{"compound": "TiSi4C5", "space_group": "Imm2", "method": "GFN1-xTB (tight binding)", "conventional cell volume (20 atoms) [Å³]": 226.3, "volume per atom [Å³]": 11.31}
{"compound": "LiFe2(PO4)3", "space_group": "R-3", "method": "r²SCAN+U", "conventional cell volume (hexagonal axes, 108 atoms) [Å³]": 1292}